Simulation summary

* FeCo2Ni (space group No. 123): r²SCAN ρ × λ (worst axis) 7.71 ×10⁻¹⁶ Ω m², spin polarization of the current 51 %
* BiNi2Se2 (space group No. 194): r2SCAN+rVV10 enthalpy of formation -0.20 eV atom⁻¹
* Rb5AuI4 (space group No. 139), on the lattice of Cs5AuI4: r²SCAN min. optical phonon freq. at Γ (imag. as negative) 15.40 cm-1, average high-frequency dielectric constant 2.571, zero-frequency electronic refractive index (directional average) 1.603, optical anisotropy Δn (ne − no) -0.004
* SrSc2O4 (space group No. 62), p-type conduction: HSE06+SOC thermopower at 900 K for a doping level of 1e+18 cm⁻³ 799 μV K⁻¹, thermopower at 900 K for a doping level of 1e+19 cm⁻³ 601 μV K⁻¹, thermopower at 900 K for a doping level of 1e+20 cm⁻³ 403 μV K⁻¹, thermopower at 900 K for a doping level of 1e+21 cm⁻³ 209 μV K⁻¹
* Li2Pd2Si (space group No. 139): r2SCAN+rVV10 enthalpy of formation -0.41 eV atom⁻¹
* In2AlGaSe4 (space group No. 1): r²SCAN mh* (harmonic average over directions) 0.306 m_e
* Cd3AsBr2Cl (space group Pm): r²SCAN mh* (harmonic average over directions) 0.291 m_e, VRH shear modulus G 5.69 GPa, VRH Young's modulus 15.24 GPa, Poisson's ratio (Hill) 0.339, polycrystalline longitudinal elastic wave velocity vl 2.361 km s⁻¹
* ScAuZn (space group No. 71): r²SCAN 3d orbital population per Sc atom (occupied states) 2.0, occupied Sc 3d band center relative to the Fermi level -2.06 eV, 5d orbital population per Au atom (occupied states) 9.6, occupied Au 5d band center relative to the Fermi level -5.04 eV, 3d orbital population per Zn atom (occupied states) 10, occupied Zn 3d band center relative to the Fermi level -7.41 eV
* CoNiFeCu (space group No. 25), -1.5% biaxial strain in the (001) plane: r²SCAN net magnetization 1.29 μ_B/atom
* 70.1SiO2·26Y2O3·3.9B2O3 glass: r2SCAN+rVV10 (remark: a learned potential made the glass) longitudinal sound speed cL 5.37 km s⁻¹, shear-wave velocity VS 2.94 km s⁻¹
* SnNb2O6 (space group No. 15): r²SCAN separation between the self-trapped electron level and the bottom of the conduction band 0.92 eV, energy gain on self-trapping of an excess electron 0.18 eV, depth of the self-trapped electron level on Nb 0.92 eV
* zircon-type TbVO4: PBEsol, with the gap widened to HSE06's (remark: 4f levels left out) high-frequency dielectric constant with the band gap corrected to the HSE06 value 3.8, static permittivity εs (HSE06-corrected band gap) 12.1
* Li(O2)4 (space group No. 166): r²SCAN orbital-resolved DOS at EF for O 2p (eV⁻¹ per O atom) 0.033
* BaCoGa6 (space group No. 123), at 5 GPa: r²SCAN volume change -5.758 %
* Gd3CuGeS7 (space group No. 173), at 300 K: r²SCAN cubic-to-harmonic force ratio in percent at classical thermal displacements 17, four-phonon scattering as a percentage of all scattering of heat-carrying phonons 8, tunnelling contribution as a percentage of thermal conductivity 8
* Y2NiRhB2N2 (space group No. 115): r²SCAN orbital-resolved DOS at EF for Y 4d (eV⁻¹ per Y atom) 0.38, orbital-resolved DOS at EF for Ni 3d (eV⁻¹ per Ni atom) 0.40, orbital-resolved DOS at EF for Rh 4d (eV⁻¹ per Rh atom) 0.47, orbital-resolved DOS at EF for B 2p (eV⁻¹ per B atom) 0.16, orbital-resolved DOS at EF for N 2p (eV⁻¹ per N atom) 0.10